Calculated properties

Q: What does r²SCAN give for Ba₂CoN (#140)?
A: The mean atomic volume is 28.4 Å³ per atom.

Task: estimate the PET-OMat-S (machine-learned potential) result for Nb2NiAl3 (R-3m).
Answer: mean atomic volume 15.0 Å³ per atom

Q: What does LAK give for Al₅PSb₄ (#82) ((001) plane strained biaxially by -2.4%)?
A: The mean atomic volume is 27.6 Å³ per atom.

Task: estimate the HSE06 result for MgCdAt₄ (#82) (superlattice with 1/1 periodicity) (remark: doubtful).
Answer: mean atomic volume 48.5 Å³ per atom

Q: What does r2SCAN+rVV10 give for Cs₂PbGe (#5)?
A: The mean atomic volume is 44.0 Å³ per atom.

Q: What does r²SCAN give for HfAl2Ge (I4/mmm)?
A: The mean atomic volume is 16.9 Å³ per atom.

Task: estimate the r2SCAN+D3(BJ)-ATM result for Zn₄S₃Te (#160).
Answer: mean atomic volume 21.4 Å³ per atom

Task: estimate the PET-OMAD-S (machine-learned potential) result for ScAlN₂ (#166) (10 GPa).
Answer: mean atomic volume 9.3 Å³ per atom